Crystal; Space group; System; Functional; Remark; Result; experimental value
SnSi9; Imm2; on the lattice of GeSi9; DFT (PBEsol); doubtful: the gap is so narrow that the bands may be crossed or inverted; calculated lowest direct bandgap 0.118 eV; -
LiAg2NbSe4; P-42m; -; hybrid DFT (HSE06); -; "calculated lowest direct bandgap 2.195 eV; hole effective mass mh* harmonically averaged over directions 0.691 mₑ"; -
RbCuTe; P6_3/mmc; using the KCuTe cell parameters; HSE03; -; calculated lowest direct bandgap 1.669 eV; -
(010)-oriented BeCd2SeTe2 surface; Imm2; film thickness 8.5 Å; WC; -; calculated lowest direct bandgap 1.181 eV; -
GeSi13; Cm; -1.6% uniaxial strain along [010]; HSE06@PBE; -; calculated lowest direct bandgap 1.338 eV; -
CoPSe; P21/c; at 12 GPa; hybrid DFT (HSE06); -; calculated lowest direct bandgap 1.568 eV; -
YGaN2; P3m1; -; DFT (r2SCAN); -; calculated lowest direct bandgap 1.458 eV; -
LaF3; P63/mmc; -2% uniaxial strain along [0001]; hybrid DFT (HSE06); -; "calculated lowest direct bandgap 9.651 eV; median optical transition energy 15.06 eV"; unstrained LaF3 (P-3c1): band gap 9.7 eV
TiSnZrS6; P-31c; using the TiSnPtS6 cell parameters; hybrid DFT (HSE06); -; calculated lowest direct bandgap 1.645 eV; -
Mg3V2O8; Cmce; biaxially strained by +0.5% in the (100) plane; hybrid DFT (HSE06); -; calculated lowest direct bandgap 4.962 eV; unstrained Mg3V2O8 (Cmce): optical gap 3.85 eV (fundamental absorption boundary, optical absorption)
Cs2PbZn2S4; C2/m; biaxially strained by +0.8% in the (001) plane; DFT-LDA; -; calculated lowest direct bandgap 1.664 eV; -
Na4UO5; I4/m; -; hybrid DFT (HSE06); -; "calculated lowest direct bandgap 4.278 eV; hole effective mass mh* harmonically averaged over directions 3.097 mₑ"; -
(110)-oriented Sb2OS2 surface; Cmc2_1; film thickness 11.1 Å; hybrid DFT (HSE06); -; calculated lowest direct bandgap 2.252 eV; -